DFT results

| compound | space group | theory | result |
|---|---|---|---|
| PbNi2Y5 | I4/mcm, no. 140 | r2SCAN meta-GGA | unit cell volume 798.7 Å³; number of atoms in the cell 32; volume per atom 24.96 Å³ |
| RbNa2Sn2Br7 | Imm2 | r2SCAN+rVV10 | unit cell volume (Z = 2) 787.0 Å³ |
| AlCuHf | P4/nmm, no. 129 | r2SCAN+SOC | unit-cell volume 99.08 Å³; number of atoms in the cell 6 |
| MnGdSb2O8 | P2, no. 3 | HSE06 hybrid DFT | cell volume 144.8 Å³; number of formula units Z 1 |
| Sn6CaBa2 | P-3m1, no. 164 | r2SCAN meta-GGA | volume of the conventional unit cell 290.4 Å³; number of atoms in the cell 9 |
| NaBN2H6 | P21/c, no. 14 | r2SCAN meta-GGA | unit cell volume 356.4 Å³; number of atoms in the cell 40; volume per atom 8.910 Å³ |
| Ge2BiSbTe5 | Cm, no. 8 | MACE-MPA-0 (machine-learned potential) | conventional cell volume 594.1 Å³; number of atoms in the cell 18; volume per atom 33.01 Å³ |
| YAlO3 | Imma | r2SCAN meta-GGA | volume of the unit cell 202.4 Å³; number of atoms in the cell 20 |
| ReTiSe2Te2 | C2/m, no. 12 | vdW-DF2 | unit cell volume (Z = 4) 647.0 Å³ |
| Cs3La3Te5S | Cm | r2SCAN meta-GGA | unit cell volume 1013 Å³; number of atoms in the cell 24 |
| Nb2Ru | P-3m1 | r2SCAN meta-GGA | cell volume V (6 atoms) 98.15 Å³ |
| BaZn2O3 | Cmc21 | HSEsol | volume of the unit cell (Z = 4) 349.0 Å³ |